First-principles data

r²SCAN+rVV10 run on antimony triselenide [C2/m] finished: average self-force constant of Sb = 93 N/m, average self-force constant of Se = 77 N/m
r²SCAN+U run on CrBiSr2O6 [C2/m] finished: elastic modulus c46 = 0.9 GPa
r²SCAN+rVV10 run on YLaAs [I4/mmm] finished: real part ε1 of the complex permittivity for 633 nm light = -0.03, imaginary part of the dielectric function at 633 nm = 10
r²SCAN run on barium metavanadate (1 3 1) [C222] finished: surface energy per unit area = 0.59 J m-2
HSE run on Fe2Al [I4/mcm] finished: magnetic moment per atom = 1.77 μB per atom
AM05 run on Sc2Si3Ge [R-3m] finished: electronic density of states near the Fermi level (within about 0.2 eV) = 0.805 states/eV per atom
r²SCAN run on WSnLiCs4O3F9 [R3m] finished: computed electronic band gap = 4.69 eV
r²SCAN run on Zn2Nb4C [Fd-3m] finished: average Bader volume of Nb = 15.4 Å3, average Bader volume of Zn = 15.5 Å3, average Bader volume of C = 12.0 Å3
r²SCAN+rVV10 run on UAu2Na2Te4 [C2/m] finished: distance between the nearest gold and tellurium atoms = 2.75 angstrom, distance between the nearest uranium and tellurium atoms = 3.05 angstrom, distance between the nearest sodium and tellurium atoms = 3.14 angstrom
rVV10 run on In3Se4 [R-3m], titanium-for-indium substitution (3-fold site), on 1 of 12 sublattice sites finished: electronic density of states near the Fermi level (within about 0.4 eV) = 0.294 states/eV per atom
MACE-MPA-0 (machine-learned potential) run on Ga2MgSe2Te2 [C2], biaxially strained by +2% in the (100) plane finished: energy relative to the unstrained structure = 3.391 meV/atom, average in-plane stress (tensile positive) = 0.887 GPa
HSE run on half-Heusler PdScSb (1 1 1), Sb-terminated, with Pd beneath, from the bulk band edges finished: surface ionisation energy = 4.94 eV